DFT results

Q: What does r2SCAN give for Rh3Zr2Ca (P4/mmm)?
A: The formation energy relative to the convex hull is 1 meV per atom, the cohesive energy Ec is 5.74 eV/atom, the total DOS at the Fermi energy is 0.52 per eV per atom, the band value of the electronic specific heat coefficient is 7.26 mJ/(mol K²) and the mass density is 7.84 g/cm^3.

Task: estimate the PBEsol+DMFT result for Ti2V2N (P4/mmm).
Answer: coefficient of the T-linear term in the electronic heat capacity 16.805 mJ/(mol K²)

Q: What does r2SCAN give for TiCuSr2Se5 (Cmc21)?
A: The formation energy relative to the convex hull is 79 meV per atom, the cohesive energy Ec is 4.21 eV/atom, the total DOS at the Fermi energy is 0.45 per eV per atom, the band value of the electronic specific heat coefficient is 9.54 mJ/(mol K²) and the mass density is 5.16 g/cm^3.

Q: What does PBEsol+DMFT give for Ti2HfB6 (P6/mmm)?
A: The coefficient of the T-linear term in the electronic heat capacity is 2.502 mJ/(mol K²).

Task: estimate the PBEsol+DMFT result for V2BC (Amm2).
Answer: coefficient of the T-linear term in the electronic heat capacity 6.080 mJ/(mol K²)

Q: What does r2SCAN give for Sc2O2S (P-3m1)?
A: The Cv (T = 50 K) is 7.5 J/(mol K), the Cv (T = 100 K) is 36.0 J/(mol K), the Cv (T = 200 K) is 80.0 J/(mol K), the Cv (T = 298 K) is 100.0 J/(mol K), the Cv (T = 600 K) is 117.5 J/(mol K) and the Cv (T = 1000 K) is 122.0 J/(mol K).

Q: What does r2SCAN give for HfZnGe (I4/mmm)?
A: The formation energy relative to the convex hull is 0.0 meV per atom, the cohesive energy Ec is 4.37 eV/atom, the total DOS at the Fermi energy is 0.33 per eV per atom, the band value of the electronic specific heat coefficient is 2.31 mJ/(mol K²), the mass density is 10.36 g/cm^3 and the formation energy per atom including spin-orbit coupling is -0.462 eV/atom.

Q: What does r2SCAN give for InZn3Ca (Cmme)?
A: The formation energy relative to the convex hull is 56 meV per atom, the cohesive energy Ec is 2.07 eV/atom, the total DOS at the Fermi energy is 0.37 per eV per atom, the band value of the electronic specific heat coefficient is 4.35 mJ/(mol K²) and the mass density is 5.72 g/cm^3.

Task: estimate the r²SCAN+U+rVV10 result for CuAg2KCl6 (P1).
Answer: formation energy relative to the convex hull 53 meV per atom, total DOS at the Fermi energy 0.30 per eV per atom, band value of the electronic specific heat coefficient 7.0 mJ/(mol K²) and mass density 3.65 g/cm^3

Q: What does PBEsol+DMFT give for Fe3Ge (Pm-3m) (+1% uniaxial strain along [001])?
A: The coefficient of the T-linear term in the electronic heat capacity is 104.16 mJ/(mol K²).

Q: What does PBEsol+DMFT give for AgFe4Hf (F-43m)?
A: The coefficient of the T-linear term in the electronic heat capacity is 170.94 mJ/(mol K²).

Task: estimate the PET-OMAD-S (machine-learned potential) result for Al3GaN4 (Cm).
Answer: lowest ω_opt(Γ) (< 0 if imaginary) 174.7 1/cm, mean linear expansion coefficient α at room temperature 3.129 ppm/K, heat-capacity-weighted average of the mode Grüneisen parameters at room temperature 0.721, molar heat capacity at constant pressure and 300 K 128.72 J/(mol K) and entropy S at T = 298.15 K 97.68 J/(mol K)

Task: estimate the PBEsol+DMFT result for W2VCN2 (C2) (external pressure of 5 GPa).
Answer: coefficient of the T-linear term in the electronic heat capacity 5.922 mJ/(mol K²)

Q: What does r2SCAN give for MgZr4 (I4/m)?
A: The formation energy relative to the convex hull is 66 meV per atom, the cohesive energy Ec is 4.84 eV/atom, the total DOS at the Fermi energy is 0.98 per eV per atom, the band value of the electronic specific heat coefficient is 11.55 mJ/(mol K²) and the mass density is 5.64 g/cm^3.

Q: What does r2SCAN give for Ba3Rh4Si16 (I4/mmm)?
A: The formation energy relative to the convex hull is 96 meV per atom, the cohesive energy Ec is 4.84 eV/atom, the total DOS at the Fermi energy is 0.43 per eV per atom, the band value of the electronic specific heat coefficient is 23.2 mJ/(mol K²) and the mass density is 4.94 g/cm^3.

Task: estimate the PBEsol+DMFT result for the (110) surface of Sc2CoIn (P4/mmm) (4.5 Å film).
Answer: coefficient of the T-linear term in the electronic heat capacity 8.140 mJ/(mol K²)

Task: estimate the r2SCAN result for La5Ge2Sb (I4/mcm).
Answer: formation energy relative to the convex hull 25 meV per atom, cohesive energy Ec 4.70 eV/atom, total DOS at the Fermi energy 0.77 per eV per atom, band value of the electronic specific heat coefficient 14.56 mJ/(mol K²), mass density 6.39 g/cm^3 and formation energy per atom including spin-orbit coupling -0.956 eV/atom

Task: estimate the r2SCAN result for CoP3 (Im-3).
Answer: formation energy relative to the convex hull 0.0 meV per atom, cohesive energy Ec 4.23 eV/atom, total DOS at the Fermi energy 0.015 per eV per atom, band value of the electronic specific heat coefficient 0.12 mJ/(mol K²) and mass density 4.44 g/cm^3
When CoP3 (Im-3) is measured, the density is 4.41 g/cm³ (skutterudite, 298 K, X-ray density).

Q: What does r2SCAN give for Hg7CdH12 (P-1)?
A: The formation energy relative to the convex hull is 70 meV per atom, the cohesive energy Ec is 1.55 eV/atom, the total DOS at the Fermi energy is 0.017 per eV per atom, the band value of the electronic specific heat coefficient is 0.8 mJ/(mol K²), the mass density is 7.18 g/cm^3 and the formation energy per atom including spin-orbit coupling is 0.085 eV/atom.

Task: estimate the r2SCAN result for Cd2B2O5 (P-1).
Answer: vibrational entropy at 50 K 16.2 J/(mol K), vibrational entropy at 100 K 52.2 J/(mol K), vibrational entropy at 200 K 118.8 J/(mol K), vibrational entropy at 298 K 171.9 J/(mol K), vibrational entropy at 600 K 291.6 J/(mol K) and vibrational entropy at 1000 K 394.2 J/(mol K)

Task: estimate the PBEsol+DMFT result for CoNbSe2 (P-4m2) (+2.4% isotropic strain within the (001) plane).
Answer: coefficient of the T-linear term in the electronic heat capacity 13.624 mJ/(mol K²)

Task: estimate the r2SCAN result for Ti3Ge (I-4).
Answer: vibrational entropy at 50 K 6.4 J/(mol K), vibrational entropy at 100 K 29.6 J/(mol K), vibrational entropy at 200 K 78.0 J/(mol K), vibrational entropy at 298 K 113.2 J/(mol K), vibrational entropy at 600 K 180.0 J/(mol K) and vibrational entropy at 1000 K 230.0 J/(mol K)

Q: What does PBEsol+DMFT give for VSn4S6Se4 (P3m1)?
A: The coefficient of the T-linear term in the electronic heat capacity is 86.03 mJ/(mol K²).

Q: What does r2SCAN give for Ir2ThSi2 (P4/nmm)?
A: The formation energy relative to the convex hull is 0.0 meV per atom, the cohesive energy Ec is 7.07 eV/atom, the total DOS at the Fermi energy is 0.53 per eV per atom, the band value of the electronic specific heat coefficient is 6.20 mJ/(mol K²), the mass density is 12.89 g/cm^3 and the formation energy per atom including spin-orbit coupling is -1.162 eV/atom.

Q: What does r2SCAN give for ZrLaP2 (R-3m)?
A: The formation energy relative to the convex hull is 32 meV per atom, the cohesive energy Ec is 5.76 eV/atom, the total DOS at the Fermi energy is 0.40 per eV per atom, the band value of the electronic specific heat coefficient is 3.76 mJ/(mol K²) and the mass density is 5.39 g/cm^3.

Task: estimate the r2SCAN result for MnZn3Ga (C2/c).
Answer: formation energy relative to the convex hull 75 meV per atom, cohesive energy Ec 2.12 eV/atom, total DOS at the Fermi energy 0.37 per eV per atom, band value of the electronic specific heat coefficient 4.35 mJ/(mol K²) and mass density 7.35 g/cm^3

Q: What does PBEsol+DMFT give for Ni2Te (Cmcm) (+1.5% isotropic strain within the (010) plane)?
A: The coefficient of the T-linear term in the electronic heat capacity is 11.967 mJ/(mol K²).

Q: What does r²SCAN, harmonic give for Cd2TeSe (I-42d)?
A: The edge wavenumber ratio ν_high/ν_low for the first gap in the r2SCAN lattice vibration spectrum (1 in the absence of a gap) is 1.05, the phonon zero-point energy computed with the r2SCAN functional is 20.5 meV per atom and the DFT (r2SCAN) vibrational entropy at T = 298 K is 182.0 J/(mol K).

Q: What does PBEsol+DMFT give for Ni5Pd (Cmmm)?
A: The coefficient of the T-linear term in the electronic heat capacity is 149.88 mJ/(mol K²).

Task: estimate the PBEsol+DMFT result for MgRuO4F (C2/m).
Answer: coefficient of the T-linear term in the electronic heat capacity 15.932 mJ/(mol K²)

Q: What does r2SCAN give for Ag2GeO3 (Cmc21)?
A: The vibrational entropy at 50 K is 32.4 J/(mol K), the vibrational entropy at 100 K is 72.6 J/(mol K), the vibrational entropy at 200 K is 135.0 J/(mol K), the vibrational entropy at 298 K is 180.0 J/(mol K), the vibrational entropy at 600 K is 273.0 J/(mol K) and the vibrational entropy at 1000 K is 346.2 J/(mol K).

Q: What does PBEsol+DMFT give for NbSiAs (P4/nmm)?
A: The coefficient of the T-linear term in the electronic heat capacity is 1.227 mJ/(mol K²).